formula  symmetry  method  result
Cu<sub>2</sub>In<sub>2</sub>TeS<sub>3</sub>  C2  r2SCAN  average phonon frequency of the Cu atoms 110 1/cm; average phonon frequency of the In atoms 120 1/cm; average phonon frequency of the Te atoms 120 1/cm; average phonon frequency of the S atoms 253 1/cm
AgRh<sub>2</sub>F<sub>12</sub>  P-1  r²SCAN+rVV10  average phonon frequency of the Ag atoms 133 1/cm; average phonon frequency of the Rh atoms 280 1/cm; average phonon frequency of the F atoms 313 1/cm